Simulation summary

Task: estimate the r2SCAN+rVV10 result for the (0001) surface of As2Se2S (R-3m) (ending in Se over As, from the bulk band edges).
Answer: E$_{vac}$ − E$_{CBM}$ 4.6 eV

Q: What does rev-vdW-DF2 give for a 2D sheet of SrBi$_2$O$_4$ (R$\bar{3}$m) (2-layer-thick film)?
A: The E$_{vac}$ − E$_{CBM}$ is 2.2 eV.

Q: What does HSE06 give for Ba$_3$NF$_3$(001) surface (P2$_1$/m) (terminated by Ba over F, from the bulk band edges)?
A: The E$_{vac}$ − E$_{CBM}$ is 0.7 eV.

Q: What does HSE06 give for the (110) facet of Ca$_2$SnO$_4$ (calcium orthostannate) (Pbam) (terminated by Ca over O, from the bulk band edges)?
A: The E$_{vac}$ − E$_{CBM}$ is 0.9 eV.

Task: estimate the HSE06 result for the (100) surface of Ca5Ga2Sb6 (Pbam) (ending in Ca (out of CaGa) over Ga (out of CaGa) and Sb, from the bulk band edges).
Answer: E$_{vac}$ − E$_{CBM}$ 2.2 eV

Q: What does r2SCAN give for the (11-20) surface of NaLiBe2As2 (P-3m1) (7.6 Å film)?
A: The E$_{vac}$ − E$_{CBM}$ is 2.9 eV.

Q: What does r2SCAN give for Zn$_2$Sc$_2$O$_5$(11$\bar{2}$0) surface (R3m) (terminated by Zn$_2$Sc$_2$O$_5$ over Zn$_2$Sc$_2$O$_5$, from the bulk band edges)?
A: The E$_{vac}$ − E$_{CBM}$ is 2.3 eV.

Q: What does r2SCAN give for the (10$\bar{2}$) facet of TmP$_5$ (thulium pentaphosphide) (P2$_1$/m) (terminated by a half layer of P over TmP$_2$, from the bulk band edges) (remark: 4f levels left out)?
A: The E$_{vac}$ − E$_{CBM}$ is 4.9 eV.

Task: estimate the HSE06 result for the (100) surface of Ba2TmNbO6 (Fm-3m) (ending in TmNbO4 over O, from the bulk band edges) (remark: 4f levels left out).
Answer: E$_{vac}$ − E$_{CBM}$ 1.9 eV

Task: estimate the r2SCAN result for ordered Hg$_{0.2}$Zn$_{0.8}$Te(100) surface (Imm2) (6.5 Å thick film).
Answer: E$_{vac}$ − E$_{CBM}$ 3.5 eV

Q: What does HSE03 give for the (110) surface of Ta2S3 (P21/m) (5.7 Å film) (remark: doubtful: this k-mesh is coarse for a metal)?
A: The E$_{vac}$ − E$_{CBM}$ is 4.4 eV.

Task: estimate the r2SCAN+rVV10 result for V$_2$Se$_9$(010) surface (C2/c) (terminated by 3 Se over 2 Se, from the bulk band edges).
Answer: E$_{vac}$ − E$_{CBM}$ 4.3 eV